1. LaRuGe3 [I4mm]: DFT-r2SCAN resistivity ρ<sub>a</sub> at T = 300 K 34 μΩ-cm, resistivity ρ<sub>c</sub> at T = 300 K 20 μΩ-cm
2. La<sub>3</sub>Mg<sub>2</sub>Ag<sub>3</sub>In [No. 38]: DFT-r2SCAN resistivity ρ<sub>a</sub> at T = 300 K 53 μΩ-cm, b-axis resistivity at 300 K 130 μΩ-cm, resistivity ρ<sub>c</sub> at T = 300 K 130 μΩ-cm
3. CrCoGe [P63/mmc]: DFT-PBEsol resistivity ρ<sub>a</sub> at T = 300 K 44 μΩ-cm, resistivity ρ<sub>c</sub> at T = 300 K 58 μΩ-cm
4. Ta<sub>4</sub>Nb<sub>4</sub>Ru [No. 139]: DFT-r2SCAN resistivity ρ<sub>a</sub> at T = 300 K 35 μΩ-cm, resistivity ρ<sub>c</sub> at T = 300 K 16 μΩ-cm